DFT results

ordered Cd0.8Hg0.2S0.8Te0.2 (Imm2), (001) in-plane biaxial strain of -1%
functional: DD-r2SCANH+SOC
calculated smallest direct gap: 1.149 eV

Zr4ZnGaN2 (P-6m2)
functional: DFT-r2SCAN
resistivity times mean free path along worst axis: 29.1 ×10⁻¹⁶ Ω m²

Ba2SiSe3S (P21)
functional: DFT-PBEsol
energy of mixing from Ba2SiSe4 and Ba2SiS4 in the P21/m structure: -4.484 meV/atom
hole mass (harmonic mean over directions): 0.621 m_e

LuNi4Au (F-43m)
functional: DFT-r2SCAN
log moment slope with log volume: 2.54
hydrostatic bulk modulus: 168 GPa

MgPb4Se5 (C2/m), (010) surface, 8.4 Å film
functional: DFT-r2SCAN
surface ionization energy: 5.0 eV

BaAgScSe2S (Cmcm)
functional: DFT-HSE06
electronic permittivity: 6.71
refractive index: 2.59
birefringence: 0.174
reflectance below the gap: 0.196
electronic polarisability: 23.0 Å³ per formula unit

La2O2(O2) (C2/m), N on O's site, site 4i at 0.43 0 0.57
functional: r2SCAN with HSE06 band edges
unpaired electrons (charge +1): 2
unpaired electrons (charge 0): 1
unpaired electrons (charge -1): 0.00

Mo2Zn2Al7 (C2/m)
functional: DFT-r2SCAN
states at the Fermi level per eV per atom of its element (Mo 4d): 0.97
states at the Fermi level per eV per atom of its element (Zn 3d): 0.018
states at the Fermi level per eV per atom of its element (Al 3p): 0.22